Simulation summary

Crystal & Space group & Case & Theory & Remark & Result \\
\hline
RhCo2Ni8 & C2/m & - & vdW-DF-cx & - & density of states within about 0.4 eV of the Fermi energy 1.346 states/eV per atom; spin polarization P close to the Fermi level -51.78 %; maximum local spin moment 1.663 μ_B \\
TaSn$_{2}$VTe$_{7}$Se & No. 6 & - & DFT (LDA) & - & density of states within about 0.4 eV of the Fermi energy 0.537 states/eV per atom \\
Al$_{3}$Ir & No. 194 & Cd on the Ir site, x_Cd = 5.56% & DFT (r2SCAN) & doubtful: the cells may differ in a second way, such as a distortion that only some of them made, so their differences needn't come from the stated change & density of states within about 0.4 eV of the Fermi energy 0.161 states/eV per atom \\
ZnAu$_{3}$ & No. 166 & Pt on the Au site (next to 9 Au and 3 Zn), x_Pt = 16.7% & TM & - & density of states within about 0.4 eV of the Fermi energy 0.333 states/eV per atom \\
Sn$_{5}$Pd & No. 69 & Bi on the Sn site (site 1 of 3), sublattice concentration 1/20 & mBEEF & - & density of states within about 0.4 eV of the Fermi energy 0.417 states/eV per atom \\
Ti3Nb13 & Amm2 & - & HISS & doubtful: the cell's symmetry or starting geometry may have kept it from a lower structure & density of states within about 0.4 eV of the Fermi energy 1.110 states/eV per atom \\
TaMoS3Se & P1 & - & r²SCAN+rVV10 & - & density of states within about 0.4 eV of the Fermi energy 0.479 states/eV per atom \\
AlZn$_{3}$ & No. 123 & - & vdW-DF3-opt1 & - & density of states within about 0.4 eV of the Fermi energy 0.312 states/eV per atom \\
PdCr$_{3}$N & No. 166 & - & hybrid DFT (HSE06) & not the ground state; doubtful & density of states within about 0.4 eV of the Fermi energy 0.602 states/eV per atom \\
Pt$_{3}$TaSe$_{6}$Te$_{2}$ & No. 156 & Ga on the Pt site (site 1 of 3), sublattice concentration 1/9 & DFT (LDA) & - & density of states within about 0.4 eV of the Fermi energy 0.389 states/eV per atom \\
In$_{2}$Sr$_{6}$NF & No. 225 & - & rev-vdW-DF2 & doubtful & density of states within about 0.4 eV of the Fermi energy 0.642 states/eV per atom \\
NbTaS$_{4}$ & No. 164 & -1% biaxial strain parallel to (0001) & r²SCAN+D3(BJ) & - & density of states within about 0.4 eV of the Fermi energy 0.637 states/eV per atom; energy relative to the unstrained structure 3.182 meV atom⁻¹; mean in-plane normal stress in the tension-positive convention -2.835 GPa \\
VCo3 & Pm-3m & Bi substituting for V, 1 in 8 & hybrid DFT (HSE06) & - & density of states within about 0.4 eV of the Fermi energy 0.323 states/eV per atom \\
L12 Ir$_{3}$Nb & - & Sn on the Ir site, sublattice concentration 1/24 & DFT (r2SCAN) & - & density of states within about 0.4 eV of the Fermi energy 0.381 states/eV per atom \\
β1-AlCu$_{3}$ & - & Bi on the Al site, x_Bi = 12.5% & DFT (r2SCAN) & - & density of states within about 0.4 eV of the Fermi energy 0.268 states/eV per atom \\
NbW3Mo2 & P4/mmm & V substituting for W (next to 8 W), 1 in 12 & DFT (r2SCAN) & - & density of states within about 0.4 eV of the Fermi energy 0.452 states/eV per atom \\